DFT results

- CuInTeS [#160], conduction electrons: r²SCAN + spin-orbit coupling (remark: The undoped crystal's own electrons and holes change the coefficient by 10 μV/K or more up to 10²⁰ per cm³ at 300 K, up to 10²¹ at 600 K and up to 10²¹ at 900 K, and the second set's often at heavier doping and lower temperature too. Those values hang on the overlap, and on giving electrons and holes the same relaxation time. r2SCAN can close a real gap. HSE06 gives these bands no gap) Seebeck coefficient at 900 K (doping 1e+18 per cm³) -37 μV/K, Seebeck coefficient at 900 K (doping 1e+19 per cm³) -37 μV/K, Seebeck coefficient at 900 K (doping 1e+20 per cm³) -41 μV/K, Seebeck coefficient at 900 K (doping 1e+21 per cm³) -63 μV/K
- LiDyS2 [#166], holes in the valence band: r²SCAN + spin-orbit coupling Seebeck coefficient at 900 K (doping 1e+18 per cm³) 712 μV/K, Seebeck coefficient at 900 K (doping 1e+19 per cm³) 514 μV/K, Seebeck coefficient at 900 K (doping 1e+20 per cm³) 319 μV/K, Seebeck coefficient at 900 K (doping 1e+21 per cm³) 153 μV/K
- CdIn2GeAs4 [#121], conduction electrons: r²SCAN + spin-orbit coupling (remark: The undoped crystal's own electrons and holes change the coefficient by 10 μV/K or more up to 10¹⁸ per cm³ at 600 K and up to 10¹⁸ at 900 K, and the second set's often at heavier doping and lower temperature too. Those values hang on the gap, and on giving electrons and holes the same relaxation time. r2SCAN usually makes a gap too narrow. HSE06 gives these bands a gap of 0.44 eV) Seebeck coefficient at 900 K (doping 1e+18 per cm³) -91 μV/K, Seebeck coefficient at 900 K (doping 1e+19 per cm³) -94 μV/K
- BaCO3 [#160], holes in the valence band: HSE06 + spin-orbit coupling Seebeck coefficient at 900 K (doping 1e+18 per cm³) 789 μV/K, Seebeck coefficient at 900 K (doping 1e+19 per cm³) 591 μV/K, Seebeck coefficient at 900 K (doping 1e+20 per cm³) 393 μV/K, Seebeck coefficient at 900 K (doping 1e+21 per cm³) 203 μV/K
- AgBi(SO4)2 [#148], conduction electrons: HSE06 + spin-orbit coupling Seebeck coefficient at 900 K (doping 1e+18 per cm³) -735 μV/K, Seebeck coefficient at 900 K (doping 1e+19 per cm³) -536 μV/K, Seebeck coefficient at 900 K (doping 1e+20 per cm³) -339 μV/K, Seebeck coefficient at 900 K (doping 1e+21 per cm³) -144 μV/K
- AgPSe3F6 [#12], conduction electrons: r²SCAN + spin-orbit coupling Seebeck coefficient at 900 K (doping 1e+18 per cm³) -738 μV/K, Seebeck coefficient at 900 K (doping 1e+19 per cm³) -540 μV/K, Seebeck coefficient at 900 K (doping 1e+20 per cm³) -342 μV/K, Seebeck coefficient at 900 K (doping 1e+21 per cm³) -152 μV/K
- Na5NpO6 [#12], holes in the valence band: HSE06 + spin-orbit coupling (remark: The holes are so heavy that they may hop rather than move in bands, which the calculation assumes) Seebeck coefficient at 900 K (doping 1e+18 per cm³) 872 μV/K, Seebeck coefficient at 900 K (doping 1e+19 per cm³) 673 μV/K, Seebeck coefficient at 900 K (doping 1e+20 per cm³) 475 μV/K, Seebeck coefficient at 900 K (doping 1e+21 per cm³) 275 μV/K
- cubic CaAuBi, holes in the valence band: r²SCAN + spin-orbit coupling (remark: The undoped crystal's own electrons and holes change the coefficient by 10 μV/K or more up to 10²⁰ per cm³ at 300 K, up to 10²⁰ at 600 K and up to 10²⁰ at 900 K, and the second set's often at heavier doping and lower temperature too. Those values, of which some even have their sign reversed, hang on the overlap, and on giving electrons and holes the same relaxation time. r2SCAN can close a real gap. HSE06 gives these bands no gap) Seebeck coefficient at 900 K (doping 1e+18 per cm³) -68 μV/K, Seebeck coefficient at 900 K (doping 1e+19 per cm³) -68 μV/K, Seebeck coefficient at 900 K (doping 1e+20 per cm³) -65 μV/K, Seebeck coefficient at 900 K (doping 1e+21 per cm³) 33 μV/K
- tetragonal YNbO4 [#88], conduction electrons: r²SCAN + spin-orbit coupling Seebeck coefficient at 900 K (doping 1e+18 per cm³) -832 μV/K, Seebeck coefficient at 900 K (doping 1e+19 per cm³) -633 μV/K, Seebeck coefficient at 900 K (doping 1e+20 per cm³) -435 μV/K, Seebeck coefficient at 900 K (doping 1e+21 per cm³) -237 μV/K
- alpha-cristobalite AlPO4, conduction electrons: r²SCAN + spin-orbit coupling Seebeck coefficient at 900 K (doping 1e+18 per cm³) -559 μV/K, Seebeck coefficient at 900 K (doping 1e+19 per cm³) -362 μV/K, Seebeck coefficient at 900 K (doping 1e+20 per cm³) -176 μV/K
- Ag2Zn2TeO6 [#12], holes in the valence band: HSE06 + spin-orbit coupling Seebeck coefficient at 900 K (doping 1e+18 per cm³) 735 μV/K, Seebeck coefficient at 900 K (doping 1e+19 per cm³) 536 μV/K, Seebeck coefficient at 900 K (doping 1e+20 per cm³) 339 μV/K, Seebeck coefficient at 900 K (doping 1e+21 per cm³) 148 μV/K
- orthorhombic AgTaO3, holes in the valence band: HSE06 + spin-orbit coupling Seebeck coefficient at 900 K (doping 1e+18 per cm³) 886 μV/K, Seebeck coefficient at 900 K (doping 1e+19 per cm³) 688 μV/K, Seebeck coefficient at 900 K (doping 1e+20 per cm³) 490 μV/K, Seebeck coefficient at 900 K (doping 1e+21 per cm³) 293 μV/K
- CuNb3O8 [#14], holes in the valence band: r²SCAN + spin-orbit coupling (remark: The undoped crystal's own electrons and holes change the coefficient by 10 μV/K or more up to 10¹⁹ per cm³ at 600 K and up to 10²⁰ at 900 K, and the second set's often at heavier doping and lower temperature too. Those values, of which some even have their sign reversed, hang on the gap, and on giving electrons and holes the same relaxation time. r2SCAN usually makes a gap too narrow. HSE06 gives these bands a gap of 1.76 eV; The holes are so heavy that they may hop rather than move in bands, which the calculation assumes) Seebeck coefficient at 900 K (doping 1e+18 per cm³) -175 μV/K, Seebeck coefficient at 900 K (doping 1e+20 per cm³) 372 μV/K, Seebeck coefficient at 900 K (doping 1e+21 per cm³) 224 μV/K
- Sb4O5Cl2 [P21/c], holes: HSE06 + spin-orbit coupling Seebeck coefficient at 900 K (doping 1e+18 per cm³) 587 μV/K, Seebeck coefficient at 900 K (doping 1e+19 per cm³) 390 μV/K, Seebeck coefficient at 900 K (doping 1e+20 per cm³) 210 μV/K, Seebeck coefficient at 900 K (doping 1e+21 per cm³) 106 μV/K
- Pt2Sc2O7 [#227], conduction electrons: r²SCAN + spin-orbit coupling Seebeck coefficient at 900 K (doping 1e+18 per cm³) -702 μV/K, Seebeck coefficient at 900 K (doping 1e+19 per cm³) -503 μV/K, Seebeck coefficient at 900 K (doping 1e+20 per cm³) -307 μV/K, Seebeck coefficient at 900 K (doping 1e+21 per cm³) -128 μV/K
- Ba3Mo2O9 [#167], holes in the valence band: HSE06 + spin-orbit coupling (remark: The holes are so heavy that they may hop rather than move in bands, which the calculation assumes) Seebeck coefficient at 900 K (doping 1e+18 per cm³) 806 μV/K, Seebeck coefficient at 900 K (doping 1e+19 per cm³) 608 μV/K, Seebeck coefficient at 900 K (doping 1e+20 per cm³) 410 μV/K, Seebeck coefficient at 900 K (doping 1e+21 per cm³) 212 μV/K
- famatinite-type Cu3SbSe4, holes in the valence band: HSE06 + spin-orbit coupling Seebeck coefficient at 900 K (doping 1e+18 per cm³) 16 μV/K, Seebeck coefficient at 900 K (doping 1e+19 per cm³) 21 μV/K, Seebeck coefficient at 900 K (doping 1e+20 per cm³) 61 μV/K, Seebeck coefficient at 900 K (doping 1e+21 per cm³) 113 μV/K
- AgTaS3 [#63], conduction electrons: HSE06 + spin-orbit coupling Seebeck coefficient at 900 K (doping 1e+18 per cm³) 2 μV/K, Seebeck coefficient at 900 K (doping 1e+19 per cm³) -240 μV/K, Seebeck coefficient at 900 K (doping 1e+20 per cm³) -181 μV/K, Seebeck coefficient at 900 K (doping 1e+21 per cm³) -76 μV/K
- KSe3 [C2], electrons: r²SCAN + spin-orbit coupling (remark: The undoped crystal's own electrons and holes change the coefficient by 10 μV/K or more up to 10¹⁸ per cm³ at 600 K and up to 10¹⁹ at 900 K, and the second set's often at heavier doping and lower temperature too. Those values hang on the gap, and on giving electrons and holes the same relaxation time. r2SCAN usually makes a gap too narrow. HSE06 gives these bands a gap of 1.12 eV) Seebeck coefficient at 900 K (doping 1e+18 per cm³) -162 μV/K, Seebeck coefficient at 900 K (doping 1e+19 per cm³) -417 μV/K, Seebeck coefficient at 900 K (doping 1e+20 per cm³) -296 μV/K, Seebeck coefficient at 900 K (doping 1e+21 per cm³) -116 μV/K
- Ge3As2P [#12], holes in the valence band: HSE06 + spin-orbit coupling Seebeck coefficient at 900 K (doping 1e+18 per cm³) 515 μV/K, Seebeck coefficient at 900 K (doping 1e+19 per cm³) 391 μV/K, Seebeck coefficient at 900 K (doping 1e+20 per cm³) 197 μV/K, Seebeck coefficient at 900 K (doping 1e+21 per cm³) 46 μV/K
- TiS2 [#166], holes in the valence band: r²SCAN + spin-orbit coupling (remark: The undoped crystal's own electrons and holes change the coefficient by 10 μV/K or more up to 10¹⁹ per cm³ at 300 K, up to 10²⁰ at 600 K and up to 10²⁰ at 900 K, and the second set's often at heavier doping and lower temperature too. Those values hang on the gap, and on giving electrons and holes the same relaxation time. r2SCAN usually makes a gap too narrow. HSE06 gives these bands a gap of 0.61 eV) Seebeck coefficient at 900 K (doping 1e+18 per cm³) 68 μV/K, Seebeck coefficient at 900 K (doping 1e+19 per cm³) 79 μV/K, Seebeck coefficient at 900 K (doping 1e+20 per cm³) 140 μV/K, Seebeck coefficient at 900 K (doping 1e+21 per cm³) 92 μV/K
- SrCuScSeS2 [#63], holes in the valence band: HSE06 + spin-orbit coupling Seebeck coefficient at 900 K (doping 1e+18 per cm³) 670 μV/K, Seebeck coefficient at 900 K (doping 1e+19 per cm³) 472 μV/K, Seebeck coefficient at 900 K (doping 1e+20 per cm³) 282 μV/K, Seebeck coefficient at 900 K (doping 1e+21 per cm³) 116 μV/K
- ilmenite-type LiAsO3 [#148], holes in the valence band: HSE06 + spin-orbit coupling Seebeck coefficient at 900 K (doping 1e+18 per cm³) 912 μV/K, Seebeck coefficient at 900 K (doping 1e+19 per cm³) 714 μV/K, Seebeck coefficient at 900 K (doping 1e+20 per cm³) 516 μV/K, Seebeck coefficient at 900 K (doping 1e+21 per cm³) 317 μV/K
- Ti(PO4)F [#15], holes in the valence band: HSE06 + spin-orbit coupling Seebeck coefficient at 900 K (doping 1e+18 per cm³) 857 μV/K, Seebeck coefficient at 900 K (doping 1e+19 per cm³) 659 μV/K, Seebeck coefficient at 900 K (doping 1e+20 per cm³) 461 μV/K, Seebeck coefficient at 900 K (doping 1e+21 per cm³) 264 μV/K
- HgZnTe2 [#8], holes in the valence band: r²SCAN + spin-orbit coupling (remark: The undoped crystal's own electrons and holes change the coefficient by 10 μV/K or more up to 10¹⁸ per cm³ at 600 K and up to 10¹⁹ at 900 K, and the second set's often at heavier doping and lower temperature too. Those values, of which some even have their sign reversed, hang on the gap, and on giving electrons and holes the same relaxation time. r2SCAN usually makes a gap too narrow. HSE06 gives these bands a gap of 0.72 eV) Seebeck coefficient at 900 K (doping 1e+18 per cm³) -83 μV/K, Seebeck coefficient at 900 K (doping 1e+19 per cm³) 313 μV/K, Seebeck coefficient at 900 K (doping 1e+20 per cm³) 212 μV/K, Seebeck coefficient at 900 K (doping 1e+21 per cm³) 78 μV/K
- Na6Ge2S7 [#15], conduction electrons: HSE06 + spin-orbit coupling Seebeck coefficient at 900 K (doping 1e+18 per cm³) -512 μV/K, Seebeck coefficient at 900 K (doping 1e+19 per cm³) -316 μV/K, Seebeck coefficient at 900 K (doping 1e+20 per cm³) -135 μV/K
- AgCuO2 [#12], conduction electrons: r²SCAN + spin-orbit coupling (remark: The undoped crystal's own electrons and holes change the coefficient by 10 μV/K or more up to 10²⁰ per cm³ at 300 K, up to 10²¹ at 600 K and up to 10²¹ at 900 K, and the second set's often at heavier doping and lower temperature too. Those values hang on the overlap, and on giving electrons and holes the same relaxation time. r2SCAN can close a real gap. HSE06 gives these bands a gap of 0.83 eV) Seebeck coefficient at 900 K (doping 1e+18 per cm³) -21 μV/K, Seebeck coefficient at 900 K (doping 1e+19 per cm³) -22 μV/K, Seebeck coefficient at 900 K (doping 1e+20 per cm³) -29 μV/K, Seebeck coefficient at 900 K (doping 1e+21 per cm³) -84 μV/K
- La2MoO6 [I41/acd], holes: HSE06 + spin-orbit coupling Seebeck coefficient at 900 K (doping 1e+18 per cm³) 830 μV/K, Seebeck coefficient at 900 K (doping 1e+19 per cm³) 632 μV/K, Seebeck coefficient at 900 K (doping 1e+20 per cm³) 433 μV/K, Seebeck coefficient at 900 K (doping 1e+21 per cm³) 233 μV/K
- A-type Y2O3 [P-3m1], electrons: r²SCAN + spin-orbit coupling Seebeck coefficient at 900 K (doping 1e+18 per cm³) -695 μV/K, Seebeck coefficient at 900 K (doping 1e+19 per cm³) -497 μV/K, Seebeck coefficient at 900 K (doping 1e+20 per cm³) -304 μV/K, Seebeck coefficient at 900 K (doping 1e+21 per cm³) -150 μV/K
- Li2PdO2 [#71], conduction electrons: r²SCAN + spin-orbit coupling Seebeck coefficient at 900 K (doping 1e+18 per cm³) -739 μV/K, Seebeck coefficient at 900 K (doping 1e+19 per cm³) -542 μV/K, Seebeck coefficient at 900 K (doping 1e+20 per cm³) -345 μV/K, Seebeck coefficient at 900 K (doping 1e+21 per cm³) -165 μV/K
- gamma-BaAlF5, conduction electrons: HSE06 + spin-orbit coupling Seebeck coefficient at 900 K (doping 1e+18 per cm³) -548 μV/K, Seebeck coefficient at 900 K (doping 1e+19 per cm³) -351 μV/K, Seebeck coefficient at 900 K (doping 1e+20 per cm³) -167 μV/K
- C6H8AgN3O2 [P21], holes: r²SCAN + spin-orbit coupling Seebeck coefficient at 900 K (doping 1e+18 per cm³) 778 μV/K, Seebeck coefficient at 900 K (doping 1e+19 per cm³) 579 μV/K, Seebeck coefficient at 900 K (doping 1e+20 per cm³) 380 μV/K, Seebeck coefficient at 900 K (doping 1e+21 per cm³) 178 μV/K